Simulation summary

Calculations on rhombohedral PbMgC$_2$O$_6$ (space group R-3) with r2SCAN yield an effective mass of electrons in the (001) plane of 1.2 m_e and a c-axis electron effective mass of 4.7 m_e.
With r2SCAN+rVV10, we obtain for monoclinic MgHTe (space group C2/m) an electron effective mass along the b axis of 0.32 m_e, a m$_e$* along a of 0.33 m_e and a c-axis electron effective mass of 8.3 m_e.
Calculations on Sn2GeF8 (space group C2/m) with r2SCAN+rVV10 yield an electron effective mass along the b axis of 0.48 m_e, an electron effective mass m$_e$* at 6° to [10−1] of 0.89 m_e and an electron effective mass m$_e$* at 26° to [101] of 2.3 m_e.
With r2SCAN+U, we obtain for tetragonal chromium tantalate (space group I4$_1$md) an effective mass of electrons in the (001) plane of 2.8 m_e and a c-axis electron effective mass of 3.0 m_e.
With r2SCAN, we obtain for tetragonal LuLiOSe (space group P4/nmm) an effective mass of electrons in the (001) plane of 0.59 m_e and a c-axis electron effective mass of 2.6 m_e.
Calculations on orthorhombic Ba$_2$Ge$_2$Se$_5$ (space group Pnma) with r2SCAN+rVV10 yield an electron effective mass along the b axis of 0.52 m_e, a m$_e$* along a of 0.77 m_e and a c-axis electron effective mass of 0.81 m_e.
Calculations on triclinic NiCa$_2$SbO$_6$ (space group P-1) with r2SCAN+U yield an electron effective mass m$_e$* at 8° to [10−1] of 3.0 m_e, an electron effective mass at 3° from the b axis of 4.0 m_e and an electron effective mass m$_e$* at 25° to [101] of 6.1 m_e.
With r2SCAN, we obtain for monoclinic hemisodium phosphate (space group P2$_1$/c) an electron effective mass m$_e$* at 9° from a of 0.56 m_e and a m$_e$* perpendicular to that axis of 0.55 m_e.
Calculations on monoclinic C$_{14}$H$_6$CaCuN$_2$O$_8$ (space group P2$_1$/c) with r2SCAN+rVV10 yield an electron effective mass m$_e$* at 7° from a of 34 m_e.
Calculations on trigonal TiPaScO$_6$ (space group P-31c) with r2SCAN yield an effective mass of electrons in the (001) plane of 3.3 m_e and a c-axis electron effective mass of 3.0 m_e.
With r2SCAN, we obtain for Sm2Mn3Sb4S12 (space group P-1) an electron effective mass m$_e$* at 7° from a of 0.46 m_e, an electron effective mass m$_e$* at 6° to [01−1] of 0.59 m_e and an electron effective mass m$_e$* at 17° to [111] of 1.1 m_e.
Calculations on Tl2ScInBr6 (space group R-3) with r2SCAN+rVV10 yield an effective mass of electrons in the (001) plane of 1.2 m_e and a c-axis electron effective mass of 0.79 m_e.
Calculations on gamma-lithium boron nitride with r2SCAN yield an effective mass of electrons in the (001) plane of 1.1 m_e and a c-axis electron effective mass of 0.64 m_e.
Calculations on CsRb2ZnH5 (space group I4/mcm) with r2SCAN yield an effective mass of electrons in the (001) plane of 0.78 m_e and a c-axis electron effective mass of 0.59 m_e.
Calculations on orthorhombic CrCoMgS$_4$ (space group Imma) with r2SCAN yield a m$_e$* along a of 0.71 m_e, a c-axis electron effective mass of 0.80 m_e and an electron effective mass along the b axis of 0.83 m_e.
Calculations on BiGaO3 (space group Pcca) with r2SCAN yield a m$_e$* along a of 0.34 m_e, a c-axis electron effective mass of 0.38 m_e and an electron effective mass along the b axis of 0.39 m_e.
With r2SCAN+rVV10, we obtain for orthorhombic NpZnRbS$_3$ (space group Cmcm) a m$_e$* along a of 0.44 m_e, a c-axis electron effective mass of 1.4 m_e and an electron effective mass along the b axis of 2.4 m_e.
Calculations on orthorhombic magnesium chloride diammoniate (space group Imma) with r2SCAN+rVV10 yield a c-axis electron effective mass of 0.41 m_e, an electron effective mass along the b axis of 0.42 m_e and a m$_e$* along a of 0.43 m_e.
With r2SCAN+rVV10, we obtain for tetragonal PbFr$_2$I$_2$Cl$_2$ (space group I4/mmm) an effective mass of electrons in the (001) plane of 0.29 m_e and a c-axis electron effective mass of 2.5 m_e.
Calculations on monoclinic SmPN$_3$ (space group C2/c) with r2SCAN yield an electron effective mass m$_e$* at 8° from the (001) normal of 0.48 m_e, an electron effective mass along the b axis of 2.9 m_e and an electron effective mass m$_e$* at 8° from a of 3.9 m_e.
With r2SCAN, we obtain for monoclinic VCrRbS$_3$ (space group P2$_1$/m) an electron effective mass along the b axis of 1.5 m_e and a m$_e$* along [101] of 9.9 m_e.
Calculations on triclinic Sn$_2$CrCsBr$_8$ (space group P-1) with r2SCAN+U+rVV10 yield a c-axis electron effective mass of 0.99 m_e.
With r2SCAN+rVV10, we obtain for BaLaSb2S6 (space group P21/c) a m$_e$* along a of 0.27 m_e, an effective mass of electrons along the ab-plane normal of 2.6 m_e and an electron effective mass along the b axis of 4.3 m_e.
With r2SCAN+rVV10, we obtain for K$_4$ZnBi$_2$ intermetallic (space group No. 20) a c-axis electron effective mass of 0.15 m_e, a m$_e$* along a of 0.19 m_e and an electron effective mass along the b axis of 0.20 m_e.